rhombohedral Ga4NAs2P [R3m, rhombohedral]
functional: DFT-PBEsol
unit cell volume (hexagonal axes, Z = 3): 458.9 Å³

cubic LuPt2 [Fd-3m, cubic]
functional: DFT-PBE
unit cell volume (24 atoms): 444.5 Å³

rhombohedral Ta2Cr3Ni [R-3m, rhombohedral]
functional: DFT-PBEsol
unit cell volume (hexagonal axes, 18 atoms): 236.4 Å³
volume per atom: 13.14 Å³

hexagonal gallium(III) nitride
functional: DFT-PBEsol
unit cell volume: 45.54 Å³
number of atoms in the cell: 4

rhombohedral CdInBiTe [R3m, rhombohedral]
functional: PET-OMAD-S (machine-learned potential)
cell volume V (hexagonal axes, 12 atoms): 433.3 Å³

hexagonal Mn2Ge [P63/mmc, hexagonal]
functional: DFT-r2SCAN
volume of the conventional unit cell (Z = 2): 82.51 Å³
volume per atom: 13.75 Å³

KYS2 [R-3m]
functional: DFT-r2SCAN
cell volume (hexagonal axes): 310.5 Å³
number of atoms in the cell: 12

monoclinic Li7VAs4 [C2/c, monoclinic]
functional: DFT-r2SCAN
cell volume (48 atoms): 853.2 Å³

rhombohedral Mn2Fe3Co3 [R-3m, rhombohedral]
functional: PET-OMat-S (machine-learned potential)
unit cell volume (hexagonal axes, 24 atoms): 248.8 Å³

half-Heusler MgNiSb
functional: DFT (LDA)
unit cell volume: 210.3 Å³
number of formula units Z: 4

cubic YCu3Ru4O12 [Im-3, cubic]
functional: r²SCAN+U
conventional cell volume (40 atoms): 414.0 Å³

monoclinic silicon dioxide [C2, monoclinic]
functional: CHGNet 0.3.0 (machine-learned potential)
volume of the unit cell: 419.2 Å³
number of atoms in the cell: 24

trigonal ordered GeTe0.5Se1.5 [P-3m1, trigonal]
functional: DFT (LDA)
volume of the conventional unit cell (12 atoms): 263.4 Å³

LaRh2Si2 [I4/mmm]
functional: DFT-PBEsol
volume of the conventional unit cell (10 atoms): 171.3 Å³
volume per atom: 17.13 Å³

monoclinic Al2TaNbO8 [Cm, monoclinic]
functional: DFT-PBE
unit cell volume: 289.5 Å³
number of formula units Z: 2

tetragonal FeNi2 [I4/mmm, tetragonal]
functional: DFT-r2SCAN
volume of the conventional unit cell: 65.64 Å³
number of formula units Z: 2

triclinic NiIn3V4O16 [P-1, triclinic]
functional: r²SCAN+U
conventional cell volume (Z = 1): 309.8 Å³
volume per atom: 12.91 Å³

tetragonal ordered Ge0.5Si0.5O2 [P-421m, tetragonal]
functional: MACE-MPA-0 (machine-learned potential)
volume of the unit cell: 106.4 Å³
number of atoms in the cell: 12

Sr3NbON3 [R3m]
functional: r²SCAN+rVV10
unit cell volume (hexagonal axes, Z = 3): 408.5 Å³
volume per atom: 17.02 Å³

ZrGeO4 [I-4m2]
functional: OFR2
unit cell volume: 149.4 Å³
number of atoms in the cell: 12

orthorhombic magnesium telluride [Cmc21, orthorhombic]
functional: AM05
unit cell volume (8 atoms): 270.5 Å³

orthorhombic FeAu3F7 [Cmmm, orthorhombic]
functional: DFT-r2SCAN
volume of the unit cell (22 atoms): 357.5 Å³
volume per atom: 16.25 Å³

Li2Ga2O(BO3)2 [Ama2]
functional: DFT-r2SCAN
unit cell volume (Z = 4): 619.8 Å³

orthorhombic Ga7P3AsSb3 [Imm2, orthorhombic]
functional: PET-OMAD-S (machine-learned potential)
cell volume (28 atoms): 549.6 Å³

monoclinic ordered Sc0.5Al0.5N [C2/m, monoclinic]
functional: PET-OMAD-S (machine-learned potential)
volume of the conventional unit cell (16 atoms): 157.0 Å³

tetragonal BaNiS2 [P4/nmm, tetragonal]
functional: DFT-PBE
conventional cell volume: 174.6 Å³
number of formula units Z: 2

TmCo4Ge2 [P42/mnm]
functional: DFT-PBE
unit cell volume (14 atoms): 192.2 Å³

orthorhombic Sc2ZrCo [Pnma, orthorhombic]
functional: DFT-r2SCAN
unit-cell volume (Z = 4): 322.7 Å³

tetragonal CsNaAu2 [P4/mmm, tetragonal]
functional: DFT-PBE
cell volume V: 123.4 Å³
number of formula units Z: 1

rhombohedral AlGaN2 [R3m, rhombohedral]
functional: RPBE
volume of the conventional unit cell (hexagonal axes): 137.3 Å³
number of formula units Z: 3

cubic V3P [Pm-3n, cubic]
functional: MS1
unit cell volume: 97.82 Å³
number of formula units Z: 2
volume per atom: 12.23 Å³

tetragonal Rb2Na2SeTe [P4mm, tetragonal]
functional: r²SCAN+SOC
cell volume V (6 atoms): 205.6 Å³